Calculated properties

formula & space group & method & remark & result \\
\hline
CsLiAs & C2/m & HSE06 & - & computed band gap Eg 1.26 eV \\
Ag(100) (Fm-3m)/SrBi2O4(100) (C2/m) Schottky contact & - & r²SCAN+rVV10 with HSE06 band edges & this method failed a lab check: a barrier's change between two metals on one substrate & Ec − EF at the interface 1.13 eV; EF − Ev at the interface 2.40 eV \\
CaPt5P2 & Immm & r2SCAN & - & shortest Pt–P bond length 2.25 Å; shortest Ca–P bond length 3.12 Å \\
TaMoS4 & Cmm2 & r²SCAN+rVV10 & - & energy above hull (E_hull) 14 meV/atom; crystal binding energy relative to isolated atoms 5.53 eV per atom; calculated density 5.90 g/cm3; energy of formation including the spin-orbit interaction -1.084 eV per atom \\
NbRhPdAu & I-4m2 & r2SCAN & - & E_form -0.38 eV per atom \\
Sr3V2H2O5 & Immm & r2SCAN & - & E_form -2.41 eV per atom \\
orthorhombic-I hafnium dioxide & Pbca & r2SCAN & - & one-dimensional rms displacement of Hf atoms at 298 K 0.051 Å; one-dimensional rms displacement of O atoms at 298 K 0.066 Å \\
Co(CH4N2S)2(SCN)2 & P-1 & r²SCAN+rVV10 & - & mean net atomic charge of Co from Bader analysis 1.21 e; mean net atomic charge of C from Bader analysis 0.81 e; mean net atomic charge of N from Bader analysis -1.36 e; mean net atomic charge of H from Bader analysis 0.48 e; mean net atomic charge of S from Bader analysis -0.03 e \\
Ag2Te (silver(I) telluride) & P212121 & HSE06 with spin–orbit coupling & - & intrinsic electron or hole concentration at 300 K 1e+19 cm^-3; intrinsic electron or hole concentration at 600 K 1.4e+19 cm^-3; intrinsic electron or hole concentration at 900 K 2.1e+19 cm^-3 \\
monolayer PtSe2 on Pt(100) & - & r²SCAN+rVV10 with HSE06 band edges & this method failed a lab check: a barrier's change between two contacts, against spectra & Ec − EF at the interface 1.12 eV; EF − Ev at the interface 0.619 eV \\
YPTe & Pnma & r2SCAN & - & solar absorptance of an opaque sample 60 %; light transmittance τv of a 10 nm layer 29 %; width of the hyperbolic region 0.00 eV; avg. Im ε_inter for λ from 800 to 2500 nm 6.2 \\
La3Pt2CuIn3 & P-62m & r2SCAN & - & plasma frequency along the a axis 2.5 eV; Drude plasma energy ħω_p in the c direction 4.9 eV \\
Ca2Hf7O16 & R-3 & r2SCAN & - & one-dimensional rms displacement of Ca atoms at 298 K 0.083 Å; one-dimensional rms displacement of Hf atoms at 298 K 0.054 Å; one-dimensional rms displacement of O atoms at 298 K 0.074 Å \\
KTeS3 & P-1 & r²SCAN+rVV10 & - & mean atomic volume 28.2 Å3/atom \\
Hf2Ti2Nb3 & R-3m & r2SCAN & - & mean atomic volume 19.1 Å3/atom \\
Y4PtBi & P21/m & r2SCAN & - & d(log moment)/d(log volume) -6.72; modulus of hydrostatic compression 55.0 GPa \\